Computed values

Calculations on trigonal Si6CGe5 (P3m1) with DFT (PBE) yield a conventional cell volume of 241.8 Å³, a number of formula units Z of 1 and a volume per atom of 20.15 Å³.
With HSE12s, we obtain for orthorhombic Sc3CoPd2Ag3Zn3 (Imm2) a conventional cell volume of 405.5 Å³ and a number of formula units Z of 2.
With PBEsol+D4, we obtain for BaCuO2 (P4/mmm) a conventional cell volume (4 atoms) of 58.04 Å³.
Calculations on orthorhombic Ba2TiSnO6 (Pmm2) with DFT (PBE) yield a conventional cell volume of 139.7 Å³ and a number of formula units Z of 1.
With r2SCAN meta-GGA, we obtain for hexagonal Zr3Si3N8 (P-6) a conventional cell volume of 190.6 Å³, a number of formula units Z of 1 and a volume per atom of 13.61 Å³.
Calculations on triclinic ScCO3(OH) (P-1) with r²SCAN+D4 yield a conventional cell volume of 184.7 Å³ and a number of atoms in the cell of 14.
With PET-OMat-S (machine-learned potential), we obtain for chalcopyrite Ga2AsSb a conventional cell volume of 428.2 Å³ and a number of formula units Z of 4.
With HSE12s, we obtain for TiMo2V (F-43m) a conventional cell volume (Z = 4) of 237.1 Å³ and a volume per atom of 14.82 Å³.
Calculations on monoclinic Ba2AlGeP (P21/m) with r2SCAN meta-GGA yield a conventional cell volume (Z = 2) of 306.4 Å³.
Calculations on kesterite Ag2ZnSnTe4 with PET-OMat-S (machine-learned potential) yield a conventional cell volume of 530.2 Å³ and a number of formula units Z of 2.
Calculations on orthorhombic CsRb4Cl5 (Immm) with r2SCAN meta-GGA yield a conventional cell volume of 751.5 Å³ and a number of atoms in the cell of 20.
With DFT (PBEsol), we obtain for monoclinic Al2InGa3P6 (Cm) a conventional cell volume of 510.2 Å³ and a number of atoms in the cell of 24.
Calculations on tetragonal NaAgTe2Se4 (I-42m) with r²SCAN+rVV10 yield a conventional cell volume of 441.3 Å³, a number of atoms in the cell of 16 and a volume per atom of 27.58 Å³.
With r2SCAN meta-GGA, we obtain for CdSb2O6 (P312) a conventional cell volume of 451.8 Å³, a number of atoms in the cell of 36 and a volume per atom of 12.55 Å³.
Calculations on Bi2GeS (I-42d) with HISS yield a conventional cell volume of 542.3 Å³ and a number of atoms in the cell of 16.
Calculations on cubic YLaAl4 (F-43m) with AM05+U yield a conventional cell volume (24 atoms) of 501.1 Å³.
Calculations on monoclinic CaAs2Se4 (C2) with r2SCAN meta-GGA yield a conventional cell volume of 1205 Å³ and a number of atoms in the cell of 42.
Calculations on TiIr7 (Fm-3m) with GFN1-xTB (tight binding) yield a conventional cell volume of 478.7 Å³ and a number of formula units Z of 4.
With PET-OMAD-S (machine-learned potential), we obtain for cubic ScZr3N (Pm-3m) a conventional cell volume of 91.70 Å³, a number of atoms in the cell of 5 and a volume per atom of 18.34 Å³.
With r2SCAN meta-GGA, we obtain for rhombohedral Sr4MgZn2 (R-3m) a conventional cell volume (hexagonal axes, Z = 3) of 747.0 Å³.
With HSE06 hybrid DFT, we obtain for tetragonal SRO (I4/mcm) a conventional cell volume of 239.0 Å³ and a number of formula units Z of 4.
With PET-OMat-S (machine-learned potential), we obtain for rhombohedral Y3Se2 (R-3c) a conventional cell volume (hexagonal axes) of 821.5 Å³, a number of formula units Z of 6 and a volume per atom of 27.38 Å³.
With r²SCAN+rVV10, we obtain for rhombohedral NaDyO2 (R-3m) a conventional cell volume (hexagonal axes, Z = 3) of 162.7 Å³ and a volume per atom of 13.56 Å³.
Calculations on hexagonal cadmium telluride (P63mc) with Stillinger-Weber (force field) yield a conventional cell volume (Z = 2) of 135.9 Å³.